Na₃Tl₃GeI₈ (No. 166); r2SCAN+rVV10; phonon entropy S_ph(50 K): 225 J/(mol K); phonon entropy S_ph(100 K): 434 J/(mol K); phonon entropy S_ph(200 K): 678 J/(mol K); phonon entropy S_ph(298 K): 824 J/(mol K); phonon entropy S_ph(600 K): 1083 J/(mol K); phonon entropy S_ph(1000 K): 1274 J/(mol K)
chenite (Pb₄Cu(SO₄)₂(OH)₆); r²SCAN; phonon entropy S_ph(50 K): 84 J/(mol K); phonon entropy S_ph(100 K): 208 J/(mol K); phonon entropy S_ph(200 K): 408 J/(mol K); phonon entropy S_ph(298 K): 564 J/(mol K); phonon entropy S_ph(600 K): 913 J/(mol K); phonon entropy S_ph(1000 K): 1210 J/(mol K)
La₃O₄Br (No. 63); r²SCAN; phonon entropy S_ph(50 K): 29.6 J/(mol K); phonon entropy S_ph(100 K): 80.8 J/(mol K); phonon entropy S_ph(200 K): 168.8 J/(mol K); phonon entropy S_ph(298 K): 234.4 J/(mol K); phonon entropy S_ph(600 K): 364.0 J/(mol K); phonon entropy S_ph(1000 K): 464.0 J/(mol K)
Na8As2Se (C2/m); r2SCAN+rVV10; phonon entropy S_ph(50 K): 57 J/(mol K); phonon entropy S_ph(100 K): 162 J/(mol K); phonon entropy S_ph(200 K): 319 J/(mol K); phonon entropy S_ph(298 K): 422 J/(mol K); phonon entropy S_ph(600 K): 609 J/(mol K); phonon entropy S_ph(1000 K): 749 J/(mol K)
SrVO3 (I4/mcm); r2SCAN+U; phonon entropy S_ph(50 K): 6.0 J/(mol K); phonon entropy S_ph(100 K): 25.0 J/(mol K); phonon entropy S_ph(200 K): 68.5 J/(mol K); phonon entropy S_ph(298 K): 105.0 J/(mol K); phonon entropy S_ph(600 K): 182.0 J/(mol K); phonon entropy S_ph(1000 K): 243.5 J/(mol K)
La₂Hf₂O₅Se₂ (No. 139); r²SCAN; phonon entropy S_ph(50 K): 25 J/(mol K); phonon entropy S_ph(100 K): 90 J/(mol K); phonon entropy S_ph(200 K): 208 J/(mol K); phonon entropy S_ph(298 K): 295 J/(mol K); phonon entropy S_ph(600 K): 470 J/(mol K); phonon entropy S_ph(1000 K): 606 J/(mol K)
platinum(IV) sulfide (PtS2) (No. 186); r2SCAN+rVV10; phonon entropy S_ph(50 K): 5.7 J/(mol K); phonon entropy S_ph(100 K): 18.9 J/(mol K); phonon entropy S_ph(200 K): 49.2 J/(mol K); phonon entropy S_ph(298 K): 73.5 J/(mol K); phonon entropy S_ph(600 K): 122.1 J/(mol K); phonon entropy S_ph(1000 K): 159.6 J/(mol K) [experiment: PtS2 (P-3m1): standard entropy 74.7 J/(mol K) (298 K)]
Sr₅TeSe₄ (No. 87); r2SCAN+rVV10; phonon entropy S_ph(50 K): 56 J/(mol K); phonon entropy S_ph(100 K): 166 J/(mol K); phonon entropy S_ph(200 K): 319 J/(mol K); phonon entropy S_ph(298 K): 414 J/(mol K); phonon entropy S_ph(600 K): 586 J/(mol K); phonon entropy S_ph(1000 K): 713 J/(mol K)
Sc₂Co₃Si (No. 194); r²SCAN; phonon entropy S_ph(50 K): 7.2 J/(mol K); phonon entropy S_ph(100 K): 39.0 J/(mol K); phonon entropy S_ph(200 K): 109.2 J/(mol K); phonon entropy S_ph(298 K): 161.4 J/(mol K); phonon entropy S_ph(600 K): 261.0 J/(mol K); phonon entropy S_ph(1000 K): 336.0 J/(mol K)
YVS3 (Pnma); r²SCAN; phonon entropy S_ph(50 K): 10.5 J/(mol K); phonon entropy S_ph(100 K): 39.0 J/(mol K); phonon entropy S_ph(200 K): 97.0 J/(mol K); phonon entropy S_ph(298 K): 140.0 J/(mol K); phonon entropy S_ph(600 K): 222.5 J/(mol K); phonon entropy S_ph(1000 K): 285.5 J/(mol K)
Ag₂Cr₂RhS₆ (No. 12); r²SCAN; phonon entropy S_ph(50 K): 46 J/(mol K); phonon entropy S_ph(100 K): 112 J/(mol K); phonon entropy S_ph(200 K): 235 J/(mol K); phonon entropy S_ph(298 K): 328 J/(mol K); phonon entropy S_ph(600 K): 508 J/(mol K); phonon entropy S_ph(1000 K): 647 J/(mol K)
C₁₈H₂₀MnN₄O₈ (No. 2); r2SCAN+rVV10; phonon entropy S_ph(50 K): 71 J/(mol K); phonon entropy S_ph(100 K): 189 J/(mol K); phonon entropy S_ph(200 K): 398 J/(mol K); phonon entropy S_ph(298 K): 571 J/(mol K); phonon entropy S_ph(600 K): 1025 J/(mol K); phonon entropy S_ph(1000 K): 1489 J/(mol K)
Ba₂AgSb (No. 225); r2SCAN+rVV10; phonon entropy S_ph(50 K): 53.2 J/(mol K); phonon entropy S_ph(100 K): 110.4 J/(mol K); phonon entropy S_ph(200 K): 176.0 J/(mol K); phonon entropy S_ph(298 K): 215.2 J/(mol K); phonon entropy S_ph(600 K): 284.8 J/(mol K); phonon entropy S_ph(1000 K): 335.6 J/(mol K)
YAg₃Te₃ (No. 148); r2SCAN+rVV10; phonon entropy S_ph(50 K): 74.9 J/(mol K); phonon entropy S_ph(100 K): 163.1 J/(mol K); phonon entropy S_ph(200 K): 273.7 J/(mol K); phonon entropy S_ph(298 K): 340.9 J/(mol K); phonon entropy S_ph(600 K): 462.0 J/(mol K); phonon entropy S_ph(1000 K): 550.9 J/(mol K)
Hf3Ni4Bi2Sb2 (I-42m); r²SCAN; phonon entropy S_ph(50 K): 41 J/(mol K); phonon entropy S_ph(100 K): 133 J/(mol K); phonon entropy S_ph(200 K): 285 J/(mol K); phonon entropy S_ph(298 K): 386 J/(mol K); phonon entropy S_ph(600 K): 573 J/(mol K); phonon entropy S_ph(1000 K): 712 J/(mol K)
CoAl₂Cr₃S₈ (No. 160); r²SCAN; phonon entropy S_ph(50 K): 14 J/(mol K); phonon entropy S_ph(100 K): 70 J/(mol K); phonon entropy S_ph(200 K): 207 J/(mol K); phonon entropy S_ph(298 K): 321 J/(mol K); phonon entropy S_ph(600 K): 546 J/(mol K); phonon entropy S_ph(1000 K): 720 J/(mol K)